First-principles data

Within PBEsol, harmonic, at constant volume, ErGa3Mg [Imma] is found to have a harmonic heat capacity at 298 K by PBEsol of 119.0 J/(mol K).
Within r²SCAN+U, harmonic, at constant volume, BeF6Ni [R-3] is found to have a harmonic heat capacity at 298 K by r2SCAN+U of 153.6 J/(mol K).
rock-salt SSc [Fm-3m] (pressurized to 5 GPa) was studied in PET-OMAD-S (machine-learned potential), where its mean linear thermal expansion coefficient at 300 K equals 10.44 10⁻⁶/K, its mean Grüneisen parameter at 300 K equals 1.774, its heat capacity at constant pressure at 300 K equals 44.32 J/(mol K) and its entropy at 298.15 K equals 47.22 J/(mol K).
Within a learned potential, harmonic, on a structure that the potential relaxed and DFT didn't, LaLiO6Ti2 [R3] is found to have a ratio of the lowest phonon gap's upper edge to its lower (1 if there is no gap) by a learned potential of 1.26, a zero-point energy by a learned potential of 65.0 meV per atom and a vibrational entropy at 298 K by a learned potential of 197 J/(mol K).
Within PET-MAD, harmonic, at constant volume, on a structure that the potential relaxed and DFT didn't, Al2MgS4 [Pc] is found to have a harmonic heat capacity at 298 K by a learned potential of 147.7 J/(mol K).
Within GGA-PBEsol, AgInTe2 [I-42d] is found to have a lowest optical phonon at the zone centre (negative if imaginary) of 30.61 cm⁻¹, a mean linear thermal expansion coefficient at 300 K of 5.142 10⁻⁶/K, a mean Grüneisen parameter at 300 K of 0.562, a heat capacity at constant pressure at 300 K of 97.56 J/(mol K) and an entropy at 298.15 K of 189.44 J/(mol K). In the lab, it shows a linear thermal expansion coefficient of 5.5 10⁻⁶/K.
B8LuNi2Sc [Amm2] was studied in PET-OMat, quasi-harmonic to first order, at constant pressure, on a structure that the potential relaxed and DFT didn't, where its heat capacity at constant pressure at 300 K by a learned potential equals 204 J/(mol K).
Within GGA-PBEsol, ScInN2 [I-42d] is found to have a lowest optical phonon at the zone centre (negative if imaginary) of 131.8 cm⁻¹, a mean electronic relative permittivity of 6.778, a mean linear thermal expansion coefficient at 300 K of 3.115 10⁻⁶/K, a mean Grüneisen parameter at 300 K of 0.614, a heat capacity at constant pressure at 300 K of 76.84 J/(mol K) and an entropy at 298.15 K of 80.76 J/(mol K).